First-principles data

Cs₃YAc₂O₆ [No. 12] by r2SCAN with spin–orbit coupling -> valence spin splitting 0.00 meV, valence spin splitting coefficient α 0.00 eV Å, conduction spin splitting 0.00 meV, conduction spin splitting coefficient α 0.00 eV Å
Hf2AgGa3 [Cm] by DFT-r2SCAN -> theoretical band gap with spin-orbit coupling 0.00 eV
KNa₂VSe₄ [No. 121] by r2SCAN-L -> volume 29.2 Å³/atom
Si₄C₃Ge [No. 25] by SevenNet-0 (machine-learned potential) (remark: without LO-TO splitting) -> top optical phonon 727 cm-1
Sc3CuO [Cmcm] by DFT-r2SCAN -> superconducting gap 0.25 meV, gap spread 40 %, London penetration depth 100 nm, coherence length 110 nm, Sommerfeld coefficient with phonon enhancement 17 mJ/(K² mol of formula units), states of both spins at Fermi level 0.95 per eV per atom
cubic CaF₂ by optB88-vdW -> isotropic shear modulus 41.4 GPa, isotropic Young's modulus 107 GPa, isotropic Poisson's ratio 0.292, elastic constant C11 165 GPa, elastic constant C12 46.1 GPa, elastic constant C13 46.1 GPa; vs expt.: shear modulus = 42.4 GPa (fluorite, 298 K), Young's modulus = 110 GPa (295.5 K, Hill average of single-crystal constants), Poisson's ratio = 0.29 (fluorite, isotropic polycrystal average), C11 = 164.2 GPa (single crystal, 298 K), C12 = 44.8 GPa (single crystal)
VPdGa₂ [No. 123] by PET-OMat-S (machine-learned potential) -> lowest optical phonon at the zone centre (negative if imaginary) 85.43 cm⁻¹
LaMg₂Sn₂ [No. 123], 119Sn Mössbauer spectrum by DFT-r2SCAN -> isomer shift against CaSnO3 or SnO2 (Sn) 1.95 mm/s, quadrupole splitting (Sn) -1.10 mm/s, field gradient Vzz (Sn) 13.2 ×10²¹ V/m², field gradient's asymmetry (Sn) 0.00
MoCoNi6 [Amm2] by DFT-r2SCAN -> log moment slope with log volume 1.48, hydrostatic bulk modulus 228 GPa
B₄P₂BiSb [No. 115] by DFT-HSE06 -> energy of formation 0.20 eV/atom
Pt₅Ge₂ [No. 15] by DFT-r2SCAN -> permittivity at 633 nm (ε1) -3.4, permittivity at 633 nm (ε2) 24
SrCoB [No. 129] by r2SCAN+rVV10 -> electrons outside the atoms per formula unit 0.09
BaMnP₂S₈ [No. 147], substitutional titanium on the phosphorus site, sublattice concentration 1/6 by DFT-r2SCAN -> net spin moment of the cell 8.003 μB, largest spin moment on one atom 3.143 μB
LuMoO₄ [No. 15], 300 K by r2SCAN+U -> lattice thermal conductivity 6.0 W/(m K), isotopically pure lattice thermal conductivity 6.0 W/(m K), lattice thermal conductivity in 100 nm grains 4.0 W/(m K), lattice thermal diffusivity 2.2 mm²/s, isochoric heat capacity 2.69 MJ/(m³ K), heat capacity weighted anharmonic linewidth percent of frequency 2.0
Sr3YIrO6 [R-3c] by DFT-r2SCAN -> electronic permittivity 4.45, ionic permittivity 8.95, refractive index 2.11, birefringence 0.204, reflectance below the gap 0.127, electronic polarisability 20.1 Å³ per formula unit
NaLiMnO3 [C2/m] by r2SCAN+U -> mean electron mass 2.00 m_e
MgMn₂F₆ [No. 148] by DFT-HSE06 -> theoretical least direct gap 5.10 eV
Rb₂KPu₃O₁₂ [No. 166] by r2SCAN shifted to the HSE06 gap -> theoretical onset above band gap 0.42 eV, onset of direct absorption at 10 per μm 2.98 eV, direct absorption at 589 nm 0.00 per μm, efficiency of an ideal solar cell 0.5 μm thick by direct absorption 5.9 %
PbTi₃O₇(101) on top of LaBr₃(101̄0) by r2SCAN+rVV10 -> work of separation 0.48 J/m², shortest distance across 2.29 Å, interface dipole -0.94 eV
MgIn2SiAs4 [I-4] by DFT-HSE06 -> theoretical band gap 1.16 eV
CaPb₂ [No. 164] by optB86b-vdW -> density 7.94 g/cm³, states at Fermi level 0.147 per eV per atom
K₂AgAuH₆ [No. 139] by DFT-r2SCAN -> energy above hull 17 meV/atom, cohesive energy 2.37 eV/atom, density 4.51 g/cm³, formation energy with spin-orbit coupling -0.177 eV/atom
NdNi₄Si [No. 65] by DFT-r2SCAN -> unscreened plasma energy of free electrons 4.24 eV, least unscreened plasma energy over polarisations 3.66 eV, lowest plasmon 15.96 eV, plasmonic quality −ε1/ε2 at 633 nm 0.46, sunlight absorbed by an opaque piece 35 %, daylight through a 10 nm film 27 %
Ca₂Au₃Bi [No. 25] by DFT-r2SCAN -> elastic constant (C11) 66.2 GPa, elastic constant (C12) 30.8 GPa, elastic constant (C13) 28.7 GPa, elastic constant (C22) 121 GPa, elastic constant (C23) 78.0 GPa, elastic constant (C33) 110 GPa
Eu2Au6Al3 [R-3c] by DFT-r2SCAN -> shear modulus 30.7 GPa, Young's modulus 83.4 GPa, Poisson ratio 0.36, density 11.7 g/cm³, hydrostatic bulk modulus 98.2 GPa, universal anisotropy index 0.37
PbHg₃S₃Te [No. 160], at the lattice parameters of PbCd₃S₃Te by DFT-r2SCAN -> mean distance to the nearest neighbour 2.649 Å, mean distance from the Hg site to its first shell of neighbours 2.563 Å
BaPt3In4 [P4/mmm] by DFT-r2SCAN -> absorption of a small sphere in water (400 to 700 nm) 26 μm²/μm³, absorption of a small sphere in water (700 to 1350 nm) 4.9 μm²/μm³
SnO₂ [No. 87] by DFT-r2SCAN -> field gradient Vzz (Sn) 7.74 ×10²¹ V/m², field gradient's asymmetry (Sn) 0.42
Ni8Sn [I4/mmm] by DFT-r2SCAN -> states at the Fermi level per eV per atom of its element (Ni 3d) 1.04, states at the Fermi level per eV per atom of its element (Sn 5s) 0.084, states at the Fermi level per eV per atom of its element (Sn 5p) 0.21
Cs₂Ce₂PaSe₆ [No. 12] by r2SCAN+rVV10 -> energy above hull 15 meV/atom, cohesive energy 4.94 eV/atom, density 5.08 g/cm³, formation energy with spin-orbit coupling -1.912 eV/atom
Cu₃GaAl₂Se₆ [No. 5], substitutional magnesium on the copper site, Wyckoff 4c, x = 0.17, y = 0.75, z = 0.83, in the chemical potential limit that most favors the defect by r2SCAN with HSE06 band edges -> formation energy with Fermi level at valence band top (charge +1) -0.32 eV, formation energy with Fermi level at valence band top (charge 0) 1.58 eV, formation energy with Fermi level at valence band top (charge -1) 3.67 eV
YGaAl₂N₄ [No. 12] by WC -> theoretical smallest direct gap 1.961 eV